Simulation summary

1. Mn-Ir compound MnIr$_5$ (Cm): r²SCAN states at Fermi level with spin-orbit coupling 0.95 per eV per atom, cohesive energy with spin-orbit coupling 5.99 eV/atom
2. CaAl$_2$SiO$_6$ (C2/c): r²SCAN bulk modulus 60 GPa
3. CsCa(CO$_3$)F (P$\bar{6}$2m): r²SCAN electrons per atom (filled shells, Cs 5p) 5.9, band centre from the valence band top (filled shells, Cs 5p) -6.36 eV, electrons per atom (filled shells, C 2p) 1.4, band centre from the valence band top (filled shells, C 2p) -5.86 eV, electrons per atom (filled shells, O 2p) 4.9, band centre from the valence band top (filled shells, O 2p) -3.06 eV
4. zirconium nitride (Zr$_2$N) (P4$_2$/mnm): MS-PBEl density of states within about 0.2 eV of the Fermi level 0.477 states/eV per atom
5. Y$_4$SnCSb (Cmcm): r²SCAN elastic constant (C11) 138 GPa, elastic constant (C12) 33.2 GPa, elastic constant (C13) 43.0 GPa, elastic constant (C22) 157 GPa, elastic constant (C23) 33.3 GPa, elastic constant (C33) 138 GPa
6. SmPdAl (Pnma): r²SCAN nearest neighbours (Pd–Al) 2.59 Å, nearest neighbours (Sm–Pd) 2.86 Å
7. Sr$_2$ZnSbN (P2$_1$/m): r2SCAN+rVV10 elastic constant (C44) 34.5 GPa, elastic constant (C55) 26.6 GPa, elastic constant (C66) 36.5 GPa, elastic constant (C15) 6.5 GPa, elastic constant (C25) 1.5 GPa, elastic constant (C35) 4.9 GPa
8. Ti2InC (P63/mmc): BLYP elastic constant C33 212 GPa, elastic constant C44 69.7 GPa, elastic constant C66 95.8 GPa
9. ZnSiP (C2/m): r2SCAN shifted to the HSE06 gap refractive index at 589 nm (along b) 3.39, refractive index at 589 nm (perpendicular to the bc plane) 3.56, refractive index at 589 nm (along c) 4.12
10. HfPdAu (P4/nmm): r²SCAN field gradient's asymmetry (Hf) 0.00, field gradient Vzz (Pd) -5.66 ×10²¹ V/m², field gradient's asymmetry (Pd) 0.00
11. gold antimonide (Au$_3$Sb) (Pnma): r²SCAN states at the Fermi level 0.31 per eV per atom
12. La-Ni-Ga compound LaNi$_2$Ga (R$\bar{3}$m), (10$\bar{1}$0) surface, 12.0 Å thick layer: SevenNet-l3i5 (machine-learned potential) surface energy 1.21 J/m²